DFT results

Q: What does GGA-PBE give for PtPdNi2Si4 [Pm]?
A: The unit cell volume (Z = 1) is 110.1 Å³ and the volume per atom is 13.76 Å³.

Q: What does r2SCAN+rVV10 give for PbSnI2 [R-3m]?
A: The unit-cell volume (hexagonal axes) is 1153 Å³ and the number of atoms in the cell is 24.

Task: estimate the GGA-PBE result for SnGeSi10 [Cm].
Answer: unit-cell volume 523.0 Å³ and number of formula units Z 2

Q: What does GGA-PBE give for HfZrO4 [P21/m]?
A: The cell volume is 137.3 Å³, the number of atoms in the cell is 12 and the volume per atom is 11.44 Å³.

Q: What does rev-vdW-DF2 give for indium telluride chloride (InTeCl) [C2/m]?
A: The conventional cell volume is 416.3 Å³ and the number of atoms in the cell is 12.

Task: estimate the SevenNet-l3i5 (machine-learned potential) result for Zn3PbSn2P6 [P-4m2].
Answer: volume of the conventional unit cell (12 atoms) 286.7 Å³ and volume per atom 23.89 Å³

Task: estimate the GGA-PBE result for BaSrMoO4 [I4mm].
Answer: unit-cell volume (Z = 2) 210.3 Å³ and volume per atom 15.02 Å³

Task: estimate the r²SCAN result for BaPt2Bi2 [P21/m].
Answer: conventional cell volume (10 atoms) 264.4 Å³